compound; symmetry; system; theory; result
Sn2Cu2Ca; C2/m; -; r2SCAN; "vib. entropy (50 K) 25.0 J/(mol K); vib. entropy (100 K) 74.5 J/(mol K); vib. entropy (200 K) 147.5 J/(mol K); vib. entropy (298 K) 194.5 J/(mol K); vib. entropy (600 K) 280.0 J/(mol K); vib. entropy (1000 K) 343.5 J/(mol K)"
Nb2CuCS2; P3m1; -; r2SCAN; "convex hull distance ΔE_hull 36 meV/atom; cohesion energy 5.90 eV/atom; density of states at the Fermi energy 0.25 per eV per atom; bare linear specific-heat coefficient γb 3.54 mJ/(mol K²); crystal density 6.13 g cm⁻³"
NpPd2Cs2Te4; C2/m; -; r2SCAN+rVV10; "cohesion energy 3.77 eV/atom; density of states at the Fermi energy 0.55 per eV per atom; bare linear specific-heat coefficient γb 11.52 mJ/(mol K²); crystal density 6.76 g cm⁻³"
AcCmN2; R-3m; -; r2SCAN; "convex hull distance ΔE_hull 67 meV/atom; cohesion energy 5.59 eV/atom; density of states at the Fermi energy 0.04 per eV per atom; bare linear specific-heat coefficient γb 0.13 ×10⁻⁴ k_B/K per atom; crystal density 11.3 g cm⁻³; M_tot 7 μB per formula unit"
SrMnSbO6; P312; -; r2SCAN+U; "convex hull distance ΔE_hull 128 meV/atom; density of states at the Fermi energy 0.51 per eV per atom; bare linear specific-heat coefficient γb 10.80 mJ/(mol K²); crystal density 4.86 g cm⁻³; formation energy E_f calculated with spin–orbit coupling (SOC) -1.979 eV/atom"
AlHf2Si2; Immm; -; r2SCAN; "convex hull distance ΔE_hull 15 meV/atom; cohesion energy 5.80 eV/atom; density of states at the Fermi energy 0.39 per eV per atom; bare linear specific-heat coefficient γb 4.60 mJ/(mol K²); crystal density 8.81 g cm⁻³; formation energy E_f calculated with spin–orbit coupling (SOC) -0.674 eV/atom"
NbW3CN3; P3m1; -; PBEsol+DMFT; coefficient of the T-linear term in the electronic heat capacity 7.320 mJ/(mol K²)
Cu2YO4; I41/a; +1.5% biaxial strain in the (001) plane; PBEsol+DMFT; coefficient of the T-linear term in the electronic heat capacity 18.543 mJ/(mol K²)
Fe3Mn3Ge2; P-6m2; -; r2SCAN; "convex hull distance ΔE_hull 96 meV/atom; cohesion energy 3.96 eV/atom; density of states at the Fermi energy 0.57 per eV per atom; bare linear specific-heat coefficient γb 10.64 mJ/(mol K²); crystal density 7.62 g cm⁻³"
ordered Sr0.5Ca0.5Te; R-3m; -; PBEsol; "lowest zone-centre optic mode frequency (negative when imaginary) 87.31 cm^-1; average linear thermal expansion coefficient at room temperature 15.02 ppm/K; α⊥c(300 K) 15.21 ppm/K; αc at room temperature 14.65 ppm/K; Gruneisen gamma at room temperature 1.427; constant-pressure heat capacity (Cp) at room temperature 49.54 J/(mol K)"
PtCsTeO6; P312; -; r2SCAN; "convex hull distance ΔE_hull 49 meV/atom; cohesion energy 3.89 eV/atom; density of states at the Fermi energy 0.09 per eV per atom; bare linear specific-heat coefficient γb 1.98 mJ/(mol K²); crystal density 5.66 g cm⁻³; formation energy E_f calculated with spin–orbit coupling (SOC) -1.041 eV/atom"
VFe3; Fm-3m; -; r2SCAN; "convex hull distance ΔE_hull 12 meV/atom; cohesion energy 4.77 eV/atom; density of states at the Fermi energy 0.49 per eV per atom; bare linear specific-heat coefficient γb 4.64 mJ/(mol K²); crystal density 7.50 g cm⁻³"
arsenopyrite-type RuSbTe; P21/c; -; r2SCAN; "vib. entropy (50 K) 7.8 J/(mol K); vib. entropy (100 K) 30.9 J/(mol K); vib. entropy (200 K) 71.1 J/(mol K); vib. entropy (298 K) 98.4 J/(mol K); vib. entropy (600 K) 149.1 J/(mol K); vib. entropy (1000 K) 186.9 J/(mol K)"
In-doped Ni2Al3 (In on 1/12 Al sites); -; -; r2SCAN; "relative volume change upon formation from the pure elements -2.98 %; formation enthalpy -0.594 eV/atom; energy relative to the lowest-energy decomposition products 0.024 eV/atom"
AlInMnTe4; I-4; -; r2SCAN+rVV10; "Cv (T = 50 K) 78.4 J/(mol K); Cv (T = 100 K) 126.0 J/(mol K); Cv (T = 200 K) 157.5 J/(mol K); Cv (T = 298 K) 166.6 J/(mol K); Cv (T = 600 K) 172.2 J/(mol K); Cv (T = 1000 K) 173.6 J/(mol K)"
Ni6In2C; P4/mmm; -; r2SCAN; "convex hull distance ΔE_hull 50 meV/atom; cohesion energy 4.54 eV/atom; density of states at the Fermi energy 0.67 per eV per atom; bare linear specific-heat coefficient γb 14.31 mJ/(mol K²); crystal density 9.18 g cm⁻³"